Computed values

Q: What does r2SCAN give for CuS3O9 [Cc]?
A: The energy above the convex hull is 29 meV atom⁻¹, the cohesive energy per atom is 4.09 eV/atom and the volumetric mass density is 2.85 g/cm3.

Task: estimate the r2SCAN+rVV10 with HSE06 band edges result for monoclinic Te2O5 (100) deposited on tetragonal La2O2Te (101).
Answer: valence band lineup (Te2O5 measured from La2O2Te) -1.88 eV and conduction band lineup (Te2O5 measured from La2O2Te) -1.16 eV

Q: What does r2SCAN give for 193Ir Mössbauer spectroscopy of Nb2NiIr [P4/mmm]?
A: The δIS (Ir, rel. to Ir metal) is 1.61 mm/s.

Q: What does GAM give for InAl3Sb2As2 [R3m]?
A: The cell volume per atom is 29.1 A^3/atom.